SrCa2O3 in P-3m1, (10-12) surface, ending in SrCa2O3 over SrCa2O3 by r2SCAN → ESS − EV (filled surface states) 0.14 eV, unoccupied surface-state position below the conduction band edge 0.56 eV, average surface stress (fxx + fyy)/2 (positive in tension) 1.9 N/m
KO2Y (10-11) in R-3m, No. 166, half a plane of K termination above O by r2SCAN → ESS − EV (filled surface states) 0.35 eV, average surface stress (fxx + fyy)/2 (positive in tension) 0.4 N/m
4H-CSi (11-20) in P6_3mc, No. 186, CSi termination above CSi by r2SCAN → ESS − EV (filled surface states) 0.36 eV, unoccupied surface-state position below the conduction band edge 0.98 eV, average surface stress (fxx + fyy)/2 (positive in tension) -1.3 N/m
BK3P2 (110) in C2/c, No. 15, KP termination above K by r2SCAN+rVV10 → ESS − EV (filled surface states) 0.14 eV, average surface stress (fxx + fyy)/2 (positive in tension) 0.1 N/m